First-principles data

* orthorhombic Ba$_2$CoO$_4$ [Pnma, no. 62]: HSE06 conventional cell volume 473.2 Å³, number of atoms in the cell 28
* orthorhombic Hf$_3$Se [Cmcm, no. 63]: r2SCAN unit cell volume 319.8 Å³, number of formula units Z 4
* hexagonal CuCmO$_2$ [P6$_3$/mmc, no. 194]: r²SCAN+U unit cell volume (8 atoms) 134.8 Å³, volume per atom 16.85 Å³
* GeSe2O6 [P21/c]: MACE-MPA-0+D3(BJ) (machine-learned potential) (remark: doubtful: it relaxed to a cell whose proportions differ from the given one's by over 8%) unit-cell volume 252.5 Å³, number of formula units Z 2, volume per atom 14.03 Å³
* triclinic Zr$_6$RuO [P$\bar{1}$, no. 2]: r2SCAN volume of the conventional unit cell 153.4 Å³, number of atoms in the cell 8
* orthorhombic CdIn$_2$Se$_2$Te$_2$ [Ama2, no. 40]: PBE unit cell volume (28 atoms) 953.3 Å³, volume per atom 34.05 Å³
* orthorhombic MgPd$_2$Zn [Cmmm, no. 65]: r²SCAN+SOC volume of the unit cell 117.2 Å³, number of atoms in the cell 8
* Al3As2Sb [Imm2]: r²SCAN+D3(BJ) unit cell volume (Z = 2) 295.0 Å³
* Pd2CuIn [I4/mmm]: r2SCAN cell volume V 121.7 Å³, number of formula units Z 2, volume per atom 15.22 Å³
* tetragonal CsRbHgTe [P4$_2$22, no. 93]: HSE06 conventional cell volume 704.7 Å³, number of formula units Z 4
* rock-salt ScSe [Fm$\bar{3}$m, no. 225]: PBEsol volume of the unit cell 157.0 Å³, number of formula units Z 4
* Y6Ni2Ru [Immm]: r2SCAN volume of the conventional unit cell (36 atoms) 854.6 Å³, volume per atom 23.74 Å³
* monoclinic SrBa$_4$O$_5$ [C2/m, no. 12]: PBEsol unit cell volume 398.3 Å³, number of formula units Z 2
* rhombohedral ScVO$_3$ [R$\bar{3}$, no. 148]: CHGNet 0.3.0 (machine-learned potential) volume of the unit cell (hexagonal axes, Z = 6) 341.4 Å³
* orthorhombic Mo$_2$AsP [Pmn2$_1$, no. 31]: SG4 unit cell volume 119.5 Å³, number of formula units Z 2
* trigonal Ga$_2$PAs [P3m1, no. 156]: vdW-DF3-opt1 cell volume 257.2 Å³, number of formula units Z 3